Simulation summary

Ca3Ga2Ge4 (C2/m) by r²SCAN => number of electrons in occupied 4p states per Ge atom 3.3, centre of gravity of the occupied Ge 4p states with respect to the Fermi energy -2.88 eV
GdIr2Si2 (P4/nmm) by r²SCAN => number of electrons in occupied 5d states per Gd atom 2.2, centre of gravity of the occupied Gd 5d states with respect to the Fermi energy -3.05 eV, number of electrons in occupied 4f states per Gd atom 7.1, centre of gravity of the occupied Gd 4f states with respect to the Fermi energy -5.06 eV, number of electrons in occupied 5d states per Ir atom 8.1, centre of gravity of the occupied Ir 5d states with respect to the Fermi energy -3.46 eV
Y5Sb4Te (I4/m) by r2SCAN+rVV10 => number of electrons in occupied 4d states per Y atom 2.0, number of electrons in occupied 5s states per Sb atom 1.5, centre of gravity of the occupied Sb 5s states with respect to the Fermi energy -9.67 eV, number of electrons in occupied 5p states per Sb atom 3.9, centre of gravity of the occupied Sb 5p states with respect to the Fermi energy -2.78 eV, number of electrons in occupied 5s states per Te atom 1.6
Pd6ZnAl3 (P21/m) by r²SCAN => number of electrons in occupied 4d states per Pd atom 9.4, centre of gravity of the occupied Pd 4d states with respect to the Fermi energy -3.50 eV, number of electrons in occupied 3d states per Zn atom 10, centre of gravity of the occupied Zn 3d states with respect to the Fermi energy -7.52 eV, number of electrons in occupied 3p states per Al atom 2.1, centre of gravity of the occupied Al 3p states with respect to the Fermi energy -4.15 eV
LaRuSn3 (Pm-3n) by r²SCAN => number of electrons in occupied 5d states per La atom 2.2, centre of gravity of the occupied La 5d states with respect to the Fermi energy -2.87 eV, number of electrons in occupied 4f states per La atom 0.2, centre of gravity of the occupied La 4f states with respect to the Fermi energy -1.49 eV, number of electrons in occupied 4d states per Ru atom 7.6, centre of gravity of the occupied Ru 4d states with respect to the Fermi energy -2.12 eV
CrV2O6 (Pc) by r2SCAN+U => number of electrons in occupied 3d states per Cr atom 4.0, mean energy of the filled chromium 3d states measured from the valence band edge -2.81 eV, number of electrons in occupied 3d states per V atom 2.9, mean energy of the filled vanadium 3d states measured from the valence band edge -4.24 eV, number of electrons in occupied 2p states per O atom 4.8, mean energy of the filled oxygen 2p states measured from the valence band edge -4.09 eV
TiV2B (Cmcm) by r²SCAN => number of electrons in occupied 3d states per Ti atom 2.9, centre of gravity of the occupied Ti 3d states with respect to the Fermi energy -1.30 eV, number of electrons in occupied 3d states per V atom 3.9, centre of gravity of the occupied V 3d states with respect to the Fermi energy -1.43 eV, number of electrons in occupied 2p states per B atom 2.8, centre of gravity of the occupied B 2p states with respect to the Fermi energy -2.63 eV
YNiRhGa2 (P4/nmm) by r²SCAN => number of electrons in occupied 4d states per Y atom 1.9, centre of gravity of the occupied Y 4d states with respect to the Fermi energy -2.66 eV, number of electrons in occupied 3d states per Ni atom 8.9, centre of gravity of the occupied Ni 3d states with respect to the Fermi energy -1.94 eV, number of electrons in occupied 4d states per Rh atom 8.4, centre of gravity of the occupied Rh 4d states with respect to the Fermi energy -2.53 eV
PtAu3In2 (C2/m) by r²SCAN => number of electrons in occupied 5p states per In atom 2.0, centre of gravity of the occupied In 5p states with respect to the Fermi energy -4.03 eV
C11H16N4O5 (P21) by r2SCAN+rVV10 => number of electrons in occupied 2p states per N atom 3.8, mean energy of the filled nitrogen 2p states measured from the valence band edge -5.76 eV
BaCrV2O8 (P-3m1) by r2SCAN+U => number of electrons in occupied 2p states per O atom 4.8, mean energy of the filled oxygen 2p states measured from the valence band edge -2.62 eV
Ca2Pd4AuSb3 (P-4m2) by r²SCAN => number of electrons in occupied 4d states per Pd atom 9.4, centre of gravity of the occupied Pd 4d states with respect to the Fermi energy -3.26 eV, number of electrons in occupied 5d states per Au atom 9.8, centre of gravity of the occupied Au 5d states with respect to the Fermi energy -4.36 eV, number of electrons in occupied 5s states per Sb atom 1.6, centre of gravity of the occupied Sb 5s states with respect to the Fermi energy -9.92 eV
Ca6Ga2NF (Fm-3m) by r²SCAN => number of electrons in occupied 4s states per Ga atom 1.6, centre of gravity of the occupied Ga 4s states with respect to the Fermi energy -5.56 eV, number of electrons in occupied 4p states per Ga atom 3.5, centre of gravity of the occupied Ga 4p states with respect to the Fermi energy -0.86 eV, number of electrons in occupied 2p states per N atom 4.9, centre of gravity of the occupied N 2p states with respect to the Fermi energy -2.78 eV
Tl4YAc3S8 (R-3m) by r2SCAN+rVV10 => number of electrons in occupied 6s states per Tl atom 1.9, mean energy of the filled thallium 6s states measured from the valence band edge -4.25 eV, number of electrons in occupied 6p states per Tl atom 0.9, number of electrons in occupied 4d states per Y atom 1.6, number of electrons in occupied 6d states per Ac atom 1.8, number of electrons in occupied 5f states per Ac atom 0.5
ScGaAl (P63/mmc) by r²SCAN => number of electrons in occupied 3p states per Al atom 2.2, centre of gravity of the occupied Al 3p states with respect to the Fermi energy -3.67 eV
AgCu2NbSe4 (P-42m) by r2SCAN+rVV10 => number of electrons in occupied 4p states per Se atom 4.6, mean energy of the filled selenium 4p states measured from the valence band edge -3.18 eV